* monoclinic Fe₃Re₇ in #4: r2SCAN minimum swap energy ΔE_swap over pairs of unlike atoms 0.17 eV
* orthorhombic Mn₂WB₄ in #71: r2SCAN minimum swap energy ΔE_swap over pairs of unlike atoms 0.51 eV
* cubic RhMnTe in #216, elements: metals: r2SCAN (remark: another defect is cheaper) minimum swap energy ΔE_swap over pairs of unlike atoms 1.61 eV
* tetragonal Co₅MnHf₂B₂ in #127, elements: metals: r2SCAN minimum swap energy ΔE_swap over pairs of unlike atoms 0.87 eV
* Hg3BeSe4 in I-42m: HSE06 minimum swap energy ΔE_swap over pairs of unlike atoms 0.39 eV
* monoclinic In₂La₅ in #15, elements: metals: r2SCAN minimum swap energy ΔE_swap over pairs of unlike atoms 0.40 eV